First-principles data

BaCrNiAs2 [I-4m2], under 4 GPa by PBEsol+DMFT → electronic heat capacity coefficient 34.030 mJ/(mol K²)
Y3CoZn2 [P4/mmm], under 2 GPa by PBEsol+DMFT → electronic heat capacity coefficient 18.090 mJ/(mol K²)
(101)-oriented ZrV2Ga4 surface [I4/mmm], film thickness 4.0 Å by PBEsol+DMFT → electronic heat capacity coefficient 38.451 mJ/(mol K²)
ScIrCoIn [F-43m], (110) surface, 4.4 Å film by PBEsol+DMFT → electronic heat capacity coefficient 29.492 mJ/(mol K²)
infinite-layer SrCuO2, biaxially strained by -1.2% in the (100) plane by PBEsol+DMFT → electronic heat capacity coefficient 2.732 mJ/(mol K²)
MnNiSeS [Pmm2], +2% uniaxial deformation along [010], cell otherwise fixed by PBEsol+DMFT → electronic heat capacity coefficient 13.944 mJ/(mol K²)
Nb2Se [P4/nmm] by PBEsol+DMFT → electronic heat capacity coefficient 4.866 mJ/(mol K²)
CuCoSnTe4 [Imma] by PBEsol+DMFT → electronic heat capacity coefficient 8.680 mJ/(mol K²)
CoNi3Se4 [P-43m], -1% biaxial strain in the (110) plane by PBEsol+DMFT → electronic heat capacity coefficient 30.752 mJ/(mol K²)
NbCu2 [I4/mmm] by PBEsol+DMFT → electronic heat capacity coefficient 5.625 mJ/(mol K²)
Co3CuInSb [P3m1] by PBEsol+DMFT → electronic heat capacity coefficient 29.670 mJ/(mol K²)
WAgCoCu [F-43m] by PBEsol+DMFT → electronic heat capacity coefficient 28.844 mJ/(mol K²)
SrLa2Pd9 [R-3m], under 4 GPa by PBEsol+DMFT → electronic heat capacity coefficient 10.85 mJ/(mol K²)
Co3Ga, film, in (100) orientation,, around 7 angstroms thick, outermost gallium swapped out for indium by PBEsol+DMFT → electronic heat capacity coefficient 66.08 mJ/(mol K²)
Ti6Al2O, film, in (0001) orientation,, thickness t ≈ 9 Å (ordered-cell indices) by PBEsol+DMFT → electronic heat capacity coefficient 58.338 mJ/(mol K²)
Y5ScIr3Pd3 [Imm2] by PBEsol+DMFT → electronic heat capacity coefficient 14.53 mJ/(mol K²)